Crystal, Symmetry, Method, Result
Mg₆Cu₂Ag, Immm, DFT (r2SCAN), interband ε2 (0.5 eV) 149; interband ε2 (0.75 eV) 109; interband ε2 (1 eV) 70; interband ε2 (1.25 eV) 41; interband ε2 (1.5 eV) 26; interband ε2 (2 eV) 12
Pd₅GeP, P4/mmm, DFT (r2SCAN), interband ε2 (0.5 eV) 28; interband ε2 (0.75 eV) 25; interband ε2 (1 eV) 40; interband ε2 (1.25 eV) 31; interband ε2 (1.5 eV) 30; interband ε2 (2 eV) 30
Ti₂Rh₅Si, Pbam, DFT (r2SCAN), interband ε2 (0.5 eV) 44; interband ε2 (0.75 eV) 32; interband ε2 (1 eV) 33; interband ε2 (1.25 eV) 30; interband ε2 (1.5 eV) 30; interband ε2 (2 eV) 31
Mg₂AuGa₈, P4/mmm, DFT (r2SCAN), interband ε2 (0.5 eV) 174; interband ε2 (0.75 eV) 106; interband ε2 (1 eV) 75; interband ε2 (1.25 eV) 53; interband ε2 (1.5 eV) 45; interband ε2 (2 eV) 27
Ba2MgAu4Si3, P-4m2, DFT (r2SCAN), interband ε2 (0.5 eV) 43; interband ε2 (0.75 eV) 28; interband ε2 (1 eV) 23; interband ε2 (1.25 eV) 16; interband ε2 (1.5 eV) 14; interband ε2 (2 eV) 17
HfTi₅Ru₆, Immm, DFT (r2SCAN), interband ε2 (3 eV) 28; interband ε2 (5 eV) 15
La₄SiN₂, Cmcm, DFT (r2SCAN), interband ε2 (0.5 eV) 31; interband ε2 (0.75 eV) 19; interband ε2 (1 eV) 14; interband ε2 (1.25 eV) 16; interband ε2 (1.5 eV) 17; interband ε2 (2 eV) 10
Y₅GeBi₄, I4/m, r2SCAN+rVV10, interband ε2 (3 eV) 11; interband ε2 (5 eV) 9.1
La2PdGa12, P4/nbm, DFT (r2SCAN), interband ε2 (0.5 eV) 85; interband ε2 (0.75 eV) 52; interband ε2 (1 eV) 41; interband ε2 (1.25 eV) 38; interband ε2 (1.5 eV) 31; interband ε2 (2 eV) 26
Mg₄Ir₃Zn, I4/mmm, DFT (r2SCAN), interband ε2 (0.5 eV) 55; interband ε2 (0.75 eV) 59; interband ε2 (1 eV) 43; interband ε2 (1.25 eV) 34; interband ε2 (1.5 eV) 30; interband ε2 (2 eV) 18
MgPd₁₅In₄, P4/mmm, DFT (r2SCAN), interband ε2 (0.5 eV) 64; interband ε2 (0.75 eV) 38; interband ε2 (1 eV) 25; interband ε2 (1.25 eV) 20; interband ε2 (1.5 eV) 26; interband ε2 (2 eV) 26
Nb₂Cr₃Al, R3̄m, DFT (r2SCAN), interband ε2 (0.5 eV) 71; interband ε2 (0.75 eV) 57; interband ε2 (1 eV) 55; interband ε2 (1.25 eV) 45; interband ε2 (1.5 eV) 39; interband ε2 (2 eV) 32